Simulation summary

formula	space group	method	remark	DD-r2SCANH minimum direct gap minus fundamental gap [eV]
BaNdGaO4	P212121	DD-r2SCANH	4f levels left out	0.02
RbYTe2	P63/mmc	DD-r2SCANH with spin-orbit coupling	-	0.91